First-principles data

Calculations on BaPdZnSn₂ in P4/nmm, #129 with r2SCAN yield a plasma frequency of 4.61 eV, a rms Fermi velocity of 7.02 ×10⁵ m/s, a resistivity times mean free path of 16.9 ×10⁻¹⁶ Ω m², a lowest plasma frequency of 3.19 eV, a highest plasma frequency of 5.17 eV and a resistivity times mean free path along best axis of 13.3 ×10⁻¹⁶ Ω m². With PBEsol, we obtain for Al4PAs2Sb in P-4m2 (on the lattice of Ga4PAs2Sb) a calculated band gap of 0.90 eV. Calculations on Rh3In2Ga in Cmmm with r2SCAN yield a permittivity at 633 nm (ε1) of 0.65 and a permittivity at 633 nm (ε2) of 15. Calculations on Sr₆Co₃FeO₁₂ in C2, #5 with r²SCAN+U shifted to the HSE06 gap yield a refractive index at long wavelengths of 2.07, an electronic permittivity of 4.30, a refractive index at 589 nm of 2.17, a birefringence at long wavelengths of 0.205, a birefringence at 589 nm of 0.269 and an onset of direct absorption at 1 per μm of 2.86 eV. With r²SCAN+U, we obtain for PbFe(BO₃)₂ in R-3, #148 a mean Bader basin volume (Pb) of 17.2 Å³, a mean Bader basin volume (Fe) of 7.5 Å³, a mean Bader basin volume (B) of 1.6 Å³ and a mean Bader basin volume (O) of 13.3 Å³. Calculations on MnPtNi₂N in P4/mmm, #123 (spins 120° spiral) with WC yield a net magnetic moment of 0.00 μB per atom. With r²SCAN+U ΔSCF, scaled to measurement, we obtain for Sr2Si5N8 in Cc an estimated energy of Ce³⁺'s lowest 4f-5d absorption of 2.98 eV. With r2SCAN, we obtain for NbAs in I4₁md, #109 (-1% biaxial strain in the (110) plane) a lowest optical phonon at the zone centre (negative if imaginary) of 150.0 cm⁻¹. With r2SCAN, we obtain for Au₂InGaO₆ in C2/c, #15 an electrons per atom (filled shells, Au 5d) of 8.8, a band centre from the valence band top (filled shells, Au 5d) of -3.97 eV, an electrons per atom (filled shells, In 5s) of 0.6, a band centre from the valence band top (filled shells, In 5s) of -5.37 eV, an electrons per atom (filled shells, In 5p) of 0.7 and a band centre from the valence band top (filled shells, In 5p) of -3.84 eV. Calculations on a (11-20)-oriented Rb₂NaIrCl₆ surface in P-3m1, #164 (7.0 Å film) with BLYP yield a surface electron affinity of 2.75 eV. With r2SCAN, we obtain for Ni₂CoGa in I4/mmm, #139 a magnetisation of 0.58 T and a spin polarisation at Fermi level of -17 %. With HSE06 + spin-orbit coupling, we obtain for CB electrons in Al₂GeTe₄ in I-4, #82 a Seebeck coefficient at 900 K (doping 1e+18 per cm³) of -275 μV/K, a Seebeck coefficient at 900 K (doping 1e+19 per cm³) of -440 μV/K, a Seebeck coefficient at 900 K (doping 1e+20 per cm³) of -258 μV/K and a Seebeck coefficient at 900 K (doping 1e+21 per cm³) of -110 μV/K. With r2SCAN, we obtain for Zn4B2S6O25 in P-3 a mean electron effective mass of 0.60 electron masses. With r²SCAN + spin-orbit coupling, we obtain for CrMnIrAl in F-43m, #216 a spin magnetisation of 0.22 T. With r2SCAN, we obtain for Mg₅Ga in Amm2, #38 a permittivity at 633 nm (ε1) of -35 and a permittivity at 633 nm (ε2) of 16. Calculations on a sulfur atom occupying a fluorine lattice site in ZrSnF₆ in P2/c, #13 (site 4g at 0.24 0.31 0.42, in the growth that favours it most) with r²SCAN+rVV10 with HSE06 band edges (remark: further charges may be stable) yield a formation energy with Fermi level at valence band top (charge 0) of 2.49 eV and a formation energy with Fermi level at valence band top (charge -1) of 4.42 eV. With HSEsol, we obtain for Mg8InTe6Se3 in P1 a volume of 30.8 Å³ per atom. Calculations on IrRhCdGa in F-43m, #216 with PBEsol yield a bulk modulus of 204 GPa. With r2SCAN, we obtain for Co₂Ir in Pnma, #62 a volume of 12.3 Å³ per atom. With PBEsol, we obtain for a sheet of WReSeS3 (remark: doubtful) a work function of 4.19 eV. Calculations on NbCrMn in Imma with r2SCAN yield a volume of 13.9 Å³ per atom. With r²SCAN+rVV10, we obtain for Ba₄NbAs₄ in P4₂/nmc, #137 a field gradient Vzz (Ba) of 3.22 ×10²¹ V/m², a field gradient's asymmetry (Ba) of 0.13, a quadrupole coupling size (Ba) of 18.4 MHz, a highest NQR line (Ba) of 9.22 MHz, a field gradient Vzz (Nb) of 0.88 ×10²¹ V/m² and a field gradient's asymmetry (Nb) of 0.00. Calculations on Ca₃TeO₆ in R-3, #148 with r2SCAN yield an energy above hull of 0.0 meV/atom, a cohesive energy of 5.18 eV/atom, a density of 4.06 g/cm³ and a formation energy with spin-orbit coupling of -2.613 eV/atom. Calculations on Au₂SbS₂ in C2/m, #12 with r²SCAN+rVV10 yield an electrons per atom (filled shells, Au 5d) of 9.5, a band centre from the valence band top (filled shells, Au 5d) of -3.36 eV, an electrons per atom (filled shells, Sb 5s) of 1.8, a band centre from the valence band top (filled shells, Sb 5s) of -8.36 eV, an electrons per atom (filled shells, Sb 5p) of 2.7 and a band centre from the valence band top (filled shells, Sb 5p) of -3.42 eV. With r2SCAN, we obtain for V₂MnB₂ in Immm, #71 a unscreened plasma energy of free electrons of 3.35 eV, a least unscreened plasma energy over polarisations of 3.06 eV, a lowest plasmon of 23.16 eV, a plasmonic quality −ε1/ε2 at 633 nm of 0.06, a sunlight absorbed by an opaque piece of 41 % and a daylight through a 10 nm film of 23 %. Calculations on a rhenium atom occupying a silicon site in Si-N-O glass (40 at.% N and 20 at.% O, balance Si) with HSE06 (remark: this method missed its lab check in oxides; a learned potential made the glass) yield a standard deviation over sites of the vertical level above valence band (charge +1 to 0) of 0.52 eV, a standard deviation over sites of the vertical level above valence band (charge 0 to +1) of 0.39 eV, a standard deviation over sites of the vertical level above valence band (charge 0 to -1) of 0.42 eV and a standard deviation over sites of the vertical level above valence band (charge -1 to 0) of 0.91 eV. Calculations on SrIr2P2 in P3221 (at 600 K) with r2SCAN yield a frequency below which heat is carried in 100 nm grains (50%) of 59 cm-1 and a frequency below which heat is carried in 100 nm grains (90%) of 108 cm-1. Calculations on YPtAl₃ in I4mm, #107 with r2SCAN yield a states at Fermi level with spin-orbit coupling of 0.40 per eV per atom and a cohesive energy with spin-orbit coupling of 4.88 eV/atom. Calculations on a complex of interstitial hydrogen and a boron atom occupying a silicon lattice site in 3C-SiC with HSE06 yield a net spin moment (charge 0) of 0 μB. Calculations on mcbirneyite (Cu₃V₂O₈) with r²SCAN+U yield a formation energy of -1.64 eV per atom. Calculations on Cm(IO₃)₃ in P2₁/c, #14 with r2SCAN yield a formation energy of -1.00 eV per atom. Calculations on Sc8RuBi2 in Immm with r2SCAN yield a largest spin moment within a sphere of 0.53 μB.